monoclinic MnHC2O3 (P21/c, #14), at T = 300 K by r2SCAN meta-GGA -> median speed (heat carriers) 2.7 km/s
monoclinic BaPt(PO4)2 (C2/m, #12), at T = 300 K by r2SCAN meta-GGA -> median speed (heat carriers along the best direction) 2.1 km/s
monoclinic ordered Sc2Se0.5S2.5 (C2/m, #12), at T = 300 K by r2SCAN meta-GGA -> median speed (heat carriers along the worst direction) 1.7 km/s, median lifetime (heat carriers along the worst direction) 18 ps
hexagonal beryllium oxide (P63/m, #176), at T = 600 K by r2SCAN meta-GGA -> median speed (heat carriers along the best direction) 4.8 km/s, median lifetime (heat carriers along the best direction) 4.1 ps
Ba3Mn2S7 (I4/mmm), at 300 K by r2SCAN meta-GGA -> median speed (heat carriers along the best direction) 1.5 km/s, median lifetime (heat carriers along the best direction) 2.3 ps
triclinic ScPSe2S2 (P-1, #2), at T = 300 K by r²SCAN+rVV10 -> median speed (heat carriers along the best direction) 1.9 km/s, median lifetime (heat carriers along the best direction) 12 ps
monoclinic hafnium tritelluride (P21/m, #11), at T = 300 K by r²SCAN+rVV10 -> median speed (heat carriers along the worst direction) 0.99 km/s, median lifetime (heat carriers along the worst direction) 74 ps
rhombohedral ScSbSe3 (R3m, #160), at T = 300 K by r²SCAN+rVV10 -> median speed (heat carriers along the best direction) 1.6 km/s, median lifetime (heat carriers along the best direction) 12 ps
α-lead(II) oxide (P4/nmm, #129), at T = 600 K by r²SCAN+rVV10 -> median speed (heat carriers along the worst direction) 0.95 km/s, median lifetime (heat carriers along the worst direction) 15 ps
hexagonal KCr3Se3 (P63/m, #176), at T = 600 K by r2SCAN meta-GGA -> median speed (heat carriers along the best direction) 1.7 km/s, median lifetime (heat carriers along the best direction) 2.4 ps
2H-cuprous ferrite (P63/mmc, #194), at T = 300 K by r²SCAN+U -> median speed (heat carriers along the best direction) 4.3 km/s, median lifetime (heat carriers along the best direction) 24 ps
γ-gallium selenide, at T = 300 K by r²SCAN+rVV10 -> median speed (heat carriers along the best direction) 1.9 km/s, median lifetime (heat carriers along the best direction) 43 ps
monoclinic Ba2Bi2O2S3 (C2/m, #12), at T = 300 K by r²SCAN+rVV10 -> median speed (heat carriers along the best direction) 1.4 km/s, median lifetime (heat carriers along the best direction) 4.4 ps
K2LiTiAs2 (Ibam), at 300 K by r²SCAN+rVV10 -> median speed (heat carriers along the worst direction) 1.3 km/s, median lifetime (heat carriers along the worst direction) 10 ps
In2MoSbO8 (Cmmm), at 300 K by r²SCAN+U -> median speed (heat carriers along the worst direction) 2.8 km/s, median lifetime (heat carriers along the worst direction) 13 ps
orthorhombic iridium tetrafluoride (Fdd2, #43), at T = 600 K by r2SCAN meta-GGA -> median speed (heat carriers along the worst direction) 1.1 km/s, median lifetime (heat carriers along the worst direction) 10 ps
GeAsP (P21), at 300 K by r²SCAN+rVV10 -> median speed (heat carriers along the worst direction) 1.5 km/s, median lifetime (heat carriers along the worst direction) 82 ps
trigonal AlSiSe3 (P-31m, #162), at T = 600 K by r²SCAN+rVV10 -> median speed (heat carriers along the worst direction) 1.9 km/s, median lifetime (heat carriers along the worst direction) 25 ps
orthorhombic MgTiN2 (Pnma, #62), at T = 600 K by r2SCAN meta-GGA -> median speed (heat carriers along the best direction) 4.8 km/s, median lifetime (heat carriers along the best direction) 4.3 ps
monoclinic tantalum triselenide (P21/m, #11), at T = 300 K by r²SCAN+rVV10 -> median speed (heat carriers along the worst direction) 1.2 km/s, median lifetime (heat carriers along the worst direction) 93 ps
rhombohedral SnP2Se6 (R3, #146), at T = 600 K by r²SCAN+rVV10 -> median speed (heat carriers along the best direction) 1.6 km/s, median lifetime (heat carriers along the best direction) 9.4 ps
MgHfN2 (Pnma), at 300 K by r2SCAN meta-GGA -> median speed (heat carriers along the best direction) 2.9 km/s, median lifetime (heat carriers along the best direction) 36 ps
monoclinic CuMg2O3 (C2/m, #12), at T = 600 K by r2SCAN meta-GGA -> median speed (heat carriers along the best direction) 3.9 km/s, median lifetime (heat carriers along the best direction) 5.5 ps
monoclinic K2Sc2SnS6 (C2/m, #12), at T = 300 K by r²SCAN+rVV10 -> median speed (heat carriers along the best direction) 2.3 km/s, median lifetime (heat carriers along the best direction) 7.3 ps